CoAlIrO₆ (cobalt aluminum iridium oxide) (space group P-31c); r2SCAN+U; states at the Fermi level per eV per atom of its element (Co 3d): 0.13; states at the Fermi level per eV per atom of its element (Al 3p): 0.008; states at the Fermi level per eV per atom of its element (Ir 5d): 0.35; states at the Fermi level per eV per atom of its element (O 2p): 0.12
Mg5MnRh6 (space group Cmmm); DFT (r2SCAN); states at the Fermi level per eV per atom of its element (Mn 3d): 0.43; states at the Fermi level per eV per atom of its element (Rh 4d): 0.59